{"formula": "BeAs2", "sg": "C2/c", "xc": "r2SCAN + spin-orbit coupling", "remark": "The undoped crystal's own electrons and holes change the coefficient by 10 μV/K or more up to 10¹⁸ per cm³ at 600 K and up to 10¹⁹ at 900 K, and the second set's often at heavier doping and lower temperature too. Those values hang on the gap, and on giving electrons and holes the same relaxation time. r2SCAN usually makes a gap too narrow. HSE06 gives these bands a gap of 0.92 eV", "largest principal value of the undoped σ/τ tensor at room temperature [×10¹⁸ per Ω m s]": 5.5e-05, "largest principal value of the undoped σ/τ tensor at 600 K [×10¹⁸ per Ω m s]": 0.035, "largest principal value of the undoped σ/τ tensor at 900 K [×10¹⁸ per Ω m s]": 0.41, "σ2/τ (undoped, 300 K) [×10¹⁸ per Ω m s]": 4.1e-05, "σ2/τ (undoped, 600 K) [×10¹⁸ per Ω m s]": 0.027, "σ2/τ (undoped, 900 K) [×10¹⁸ per Ω m s]": 0.33}
{"formula": "Sr2CaBi2", "sg": "P-3m1", "xc": "HSE06 + spin-orbit coupling", "a-axis electrical conductivity per relaxation time σ/τ of the undoped material at room temperature [×10¹⁸ per Ω m s]": 0.0010, "a-axis electrical conductivity per relaxation time σ/τ of the undoped material at 600 K [×10¹⁸ per Ω m s]": 0.076, "a-axis electrical conductivity per relaxation time σ/τ of the undoped material at 900 K [×10¹⁸ per Ω m s]": 0.41, "relaxation-time-normalized electrical conductivity of the undoped crystal parallel to the c axis at room temperature [×10¹⁸ per Ω m s]": 0.0023, "relaxation-time-normalized electrical conductivity of the undoped crystal parallel to the c axis at 600 K [×10¹⁸ per Ω m s]": 0.14, "relaxation-time-normalized electrical conductivity of the undoped crystal parallel to the c axis at 900 K [×10¹⁸ per Ω m s]": 0.67}
{"formula": "In2Se3", "sg": "P-3m1", "xc": "r2SCAN + spin-orbit coupling", "remark": "The undoped crystal's own electrons and holes change the coefficient by 10 μV/K or more up to 10¹⁸ per cm³ at 300 K, up to 10²⁰ at 600 K and up to 10²⁰ at 900 K, and the second set's often at heavier doping and lower temperature too. Those values, of which some even have their sign reversed, hang on the gap, and on giving electrons and holes the same relaxation time. r2SCAN usually makes a gap too narrow. HSE06 gives these bands a gap of 0.60 eV", "300 K conductivity-to-relaxation-time ratio (undoped) [×10¹⁸ per Ω m s]": 0.027, "600 K conductivity-to-relaxation-time ratio (undoped) [×10¹⁸ per Ω m s]": 1.2, "900 K conductivity-to-relaxation-time ratio (undoped) [×10¹⁸ per Ω m s]": 4.9}
{"formula": "La2AuAs2O", "sg": "C2/m", "xc": "HSE06 + spin-orbit coupling", "300 K conductivity-to-relaxation-time ratio (undoped) [×10¹⁸ per Ω m s]": 0.012, "600 K conductivity-to-relaxation-time ratio (undoped) [×10¹⁸ per Ω m s]": 0.45, "900 K conductivity-to-relaxation-time ratio (undoped) [×10¹⁸ per Ω m s]": 1.9}
{"formula": "ST12 Ge", "xc": "HSE06 + spin-orbit coupling", "600 K conductivity-to-relaxation-time ratio (undoped) [×10¹⁸ per Ω m s]": 0.0015, "900 K conductivity-to-relaxation-time ratio (undoped) [×10¹⁸ per Ω m s]": 0.057}
{"formula": "Sn2P2S6", "sg": "R-3", "xc": "r2SCAN + spin-orbit coupling", "900 K conductivity-to-relaxation-time ratio (undoped) [×10¹⁸ per Ω m s]": 0.00079}
{"formula": "orthorhombic MoGe2", "xc": "r2SCAN + spin-orbit coupling", "remark": "The undoped crystal's own electrons and holes change the coefficient by 10 μV/K or more up to 10²¹ per cm³ at 300 K, up to 10²¹ at 600 K and up to 10²¹ at 900 K, and the second set's often at heavier doping and lower temperature too. Those values, of which some even have their sign reversed, hang on the overlap, and on giving electrons and holes the same relaxation time", "relaxation-time-normalized electrical conductivity of the undoped crystal parallel to the c axis at room temperature [×10¹⁸ per Ω m s]": 34, "relaxation-time-normalized electrical conductivity of the undoped crystal parallel to the c axis at 600 K [×10¹⁸ per Ω m s]": 36, "relaxation-time-normalized electrical conductivity of the undoped crystal parallel to the c axis at 900 K [×10¹⁸ per Ω m s]": 39}
{"formula": "Sr5As4", "sg": "Cmce", "xc": "HSE06 + spin-orbit coupling", "a-axis electrical conductivity per relaxation time σ/τ of the undoped material at 600 K [×10¹⁸ per Ω m s]": 4.6e-05, "a-axis electrical conductivity per relaxation time σ/τ of the undoped material at 900 K [×10¹⁸ per Ω m s]": 0.0016, "undoped electrical conductivity over relaxation time along the b axis at 600 K [×10¹⁸ per Ω m s]": 0.00078, "undoped electrical conductivity over relaxation time along the b axis at 900 K [×10¹⁸ per Ω m s]": 0.035, "relaxation-time-normalized electrical conductivity of the undoped crystal parallel to the c axis at 600 K [×10¹⁸ per Ω m s]": 0.0012, "relaxation-time-normalized electrical conductivity of the undoped crystal parallel to the c axis at 900 K [×10¹⁸ per Ω m s]": 0.051}
{"formula": "TeSe4", "sg": "Cc", "xc": "HSE06 + spin-orbit coupling", "largest principal value of the undoped σ/τ tensor at 600 K [×10¹⁸ per Ω m s]": 0.00061, "largest principal value of the undoped σ/τ tensor at 900 K [×10¹⁸ per Ω m s]": 0.033, "σ2/τ (undoped, 600 K) [×10¹⁸ per Ω m s]": 0.00019, "σ2/τ (undoped, 900 K) [×10¹⁸ per Ω m s]": 0.011, "σ3/τ (undoped, 600 K) [×10¹⁸ per Ω m s]": 8.2e-05, "σ3/τ (undoped, 900 K) [×10¹⁸ per Ω m s]": 0.0047}
{"formula": "SrCaTe2", "sg": "R-3m", "xc": "r2SCAN + spin-orbit coupling", "a-axis electrical conductivity per relaxation time σ/τ of the undoped material at 900 K [×10¹⁸ per Ω m s]": 0.00017, "relaxation-time-normalized electrical conductivity of the undoped crystal parallel to the c axis at 900 K [×10¹⁸ per Ω m s]": 0.00017}
{"formula": "Zr3Ni2Pd2Sb4", "sg": "Pm", "xc": "HSE06 + spin-orbit coupling", "largest principal value of the undoped σ/τ tensor at room temperature [×10¹⁸ per Ω m s]": 56, "largest principal value of the undoped σ/τ tensor at 600 K [×10¹⁸ per Ω m s]": 60, "largest principal value of the undoped σ/τ tensor at 900 K [×10¹⁸ per Ω m s]": 64, "σ2/τ (undoped, 300 K) [×10¹⁸ per Ω m s]": 39, "σ2/τ (undoped, 600 K) [×10¹⁸ per Ω m s]": 39, "σ2/τ (undoped, 900 K) [×10¹⁸ per Ω m s]": 39}
{"formula": "Y2CdGe2", "sg": "P4/mbm", "xc": "HSE06 + spin-orbit coupling", "a-axis electrical conductivity per relaxation time σ/τ of the undoped material at room temperature [×10¹⁸ per Ω m s]": 160, "a-axis electrical conductivity per relaxation time σ/τ of the undoped material at 600 K [×10¹⁸ per Ω m s]": 160, "a-axis electrical conductivity per relaxation time σ/τ of the undoped material at 900 K [×10¹⁸ per Ω m s]": 160, "relaxation-time-normalized electrical conductivity of the undoped crystal parallel to the c axis at room temperature [×10¹⁸ per Ω m s]": 240, "relaxation-time-normalized electrical conductivity of the undoped crystal parallel to the c axis at 600 K [×10¹⁸ per Ω m s]": 230, "relaxation-time-normalized electrical conductivity of the undoped crystal parallel to the c axis at 900 K [×10¹⁸ per Ω m s]": 230}